Computed values

Ir(001) deposited on Hf-terminated SrHfO₃(010); r2SCAN+rVV10 (remark: this method failed a lab check: a work of adhesion's change between two substrates); work of separation 1.83 J/m²; work of adhesion (at most twice the metal's surface energy) 1.83 J/m²; contact angle 119 degrees
Pb(001) deposited on CoSi(001); r2SCAN+rVV10; work of separation 1.57 J/m²; work of adhesion (at most twice the metal's surface energy) 0.93 J/m²; contact angle 0 degrees; spacing 2.14 Å
Im-3m K(111) on R-3m Sb(0001); r2SCAN+rVV10; work of separation 0.652 J/m²; shortest distance across 3.54 Å; contact potential -2.02 eV
Fm3̄m DyH₂(110)/Pm3̄m RuAl(110) stack, lattice match 2; r2SCAN+rVV10; work of separation 2.44 J/m²; shortest distance across 1.80 Å; contact potential -3.04 eV
P6₃/mmc CaIn₂P₂(0001)/Fd3̄m Si(110) stack, lattice match 4; r2SCAN+rVV10; work of separation 2.13 J/m²; shortest distance across 2.57 Å; interface dipole -0.386 eV
P2₁2₁2₁ GeF₂(101)/R3̄ MnTiO₃(0001) stack; r2SCAN+rVV10; work of separation 0.89 J/m²; shortest distance across 1.96 Å; interface dipole 1.25 eV
I4/mmm Th₂N₂Te(101)/Pnma GeSe(100) stack; r2SCAN+rVV10; work of separation 0.97 J/m²; shortest distance across 1.88 Å; interface dipole -2.00 eV
Pm-3n Mo3Ga(110) on Fm-3m Ag(110); r2SCAN+rVV10; work of separation 3.41 J/m²; shortest distance across 2.68 Å; contact potential -0.23 eV